DFT results

HSE06 gives the monoclinic Cu<sub>2</sub>Al<sub>2</sub>TeS<sub>3</sub>(11-1) surface (space group C2, no. 5) (top layer CuAlTeS, then Al, from the bulk band edges) a surface ionization energy of 6.07 eV.

rev-vdW-DF2 predicts that the trigonal Ca<sub>2</sub>MgO<sub>3</sub>(11-20) surface (space group P-3m1, no. 164) (9.7 Å film) has a surface ionization energy of 4.15 eV.

HSE06 gives the cubic BaF<sub>2</sub>(111) surface (space group Fm-3m, no. 225) (top layer F, then Ba, from the bulk band edges) a surface ionization energy of 8.93 eV.

r2SCAN gives the rhombohedral ordered CdTe<sub>0.5</sub>S<sub>0.5</sub>(11-20) surface (space group R3m, no. 160) a surface ionization energy of 5.52 eV.

r2SCAN gives the orthorhombic CaV<sub>4</sub>O<sub>11</sub>(010) surface (space group Cmcm, no. 63) a surface ionization energy of 8.73 eV.

r2SCAN predicts that the (111) surface of Na3NiH5 (space group Cmcm) (ending in Na over Na, from the bulk band edges) has a surface ionization energy of 2.24 eV.

r²SCAN+D3(BJ) predicts that a 2D form of rhombohedral NbS<sub>2</sub>H (space group R3m, no. 160) (4 layers) (remark: doubtful) has a surface ionization energy of 6.32 eV.

r²SCAN+rVV10 gives the (001) surface of BiInTe (space group Pnma) (ending in Te over Bi, In and Te, from the bulk band edges) a surface ionization energy of 5.03 eV.